## TaB2(10-11)/TiS3(001)
r²SCAN+rVV10 results
shortest nearest-neighbour distance across the interface: 1.84 Å
dipole potential step across the interface: -0.34 eV

## Zr4Ni4GaGe2As [I-42m], (103) surface, no spin
DFT-r2SCAN results
specific surface energy: 2.22 J m⁻²

## tetragonal Mg2Pd5Au [I4/mmm, No. 139]
DFT-r2SCAN results
principal component of the electric field gradient at the magnesium site: 0.18 ×10²¹ V/m²
η_Q(Mg): 0.24
absolute value of eQV_zz/h at the magnesium nucleus: 0.875 MHz
highest pure quadrupole resonance frequency of magnesium: 0.259 MHz

## orthorhombic ZnFeAlO4 [Imma, No. 74]
r²SCAN+U results
rms displacement u_rms of Al along [100] at T = 298 K: 0.065 Å
rms vibrational amplitude of Al in the b direction at 298 K: 0.059 Å
root mean square atomic displacement (Al, ∥ c, 298 K): 0.060 Å
rms displacement u_rms of O along [100] at T = 298 K: 0.066 Å
rms vibrational amplitude of O in the b direction at 298 K: 0.065 Å
root mean square atomic displacement (O, ∥ c, 298 K): 0.065 Å

## tetragonal Ca3Pt2Ag [P4/mmm, No. 123]
DFT-r2SCAN results
remark: metallic, and in good metals electrons carry most of the heat
K/G: 2.17
longitudinal sound velocity: 3.59 km/s
v_t: 1.92 km/s
mean acoustic wave velocity: 2.14 km/s
T_Debye: 227 K
minimum lattice thermal conductivity κ_min: 0.52 W/mK

## TbTaO4 [C2/c], Co on Ta's site
r²SCAN with HSE06 band edges results
remark: 4f levels left out
acceptor ionization energy (0/-1): 1.34 eV
(0/-1) charge transition level below the CBM: 4.37 eV

## monoclinic ZrTiSe2S2 [P2/m, No. 10]
rVV10 results
atomic volume: 22.8 Å³/atom

## orthorhombic CaZrO3 [Pnma, No. 62]
DFT-HSE06 results
κ_L along a at room temperature (HSE06, BTE): 3.93 W/mK
b-axis lattice thermal conductivity at room temperature (HSE06, phonon BTE): 4.60 W/mK
lattice thermal conductivity along the c axis at room temperature (BTE, HSE06): 4.51 W/mK
κ-weighted median phonon MFP (HSE06, BTE, 300 K): 26.0 nm
direction-averaged LTC in the isotopically pure limit at room temperature (phonon BTE at the HSE06 level): 4.38 W/mK
relative contribution of four-phonon processes to the scattering of heat-carrying modes at room temperature, from the Boltzmann transport equation with HSE06: 15.2 %
lab value: thermal conductivity = 4.6 W/(m K) (commercial dielectric ceramic grade)

## tetragonal Eu4AsS3 [I4/mmm, No. 139]
r²SCAN+rVV10 results
magnetic moment: 3.38 μB/atom

## monoclinic K2CoF2Br2 [C2/m, No. 12], (001) plane strained biaxially by +2%, remaining dimensions unchanged
DFT-HSE06 results
remark: doubtful: two programs disagree under PBEsol
strain energy per atom: 3.158 meV/atom

## Sr3InCrO6 [R-3c], at 300 K
r²SCAN+U results
lattice component of thermal conductivity (κ_l): 5.6 W/mK
phonon thermal conductivity of the isotopically pure crystal: 5.6 W/mK
lattice thermal conductivity at a crystallite size of 100 nm: 3.9 W/mK
lattice thermal diffusivity α_L: 2.3 mm²/s
volumetric heat capacity at constant volume: 2.49 MJ/(m³ K)
heat-capacity-weighted anharmonic linewidth (% of frequency): 1.9

## Ag2In8Ga3 [Cmmm]
DFT-r2SCAN results
ε″ (interband, 0.5 eV): 188
ε″ (interband, 0.75 eV): 113
ε″ (interband, 1 eV): 81
ε″ (interband, 1.25 eV): 61
ε″ (interband, 1.5 eV): 40
ε″ (interband, 2 eV): 20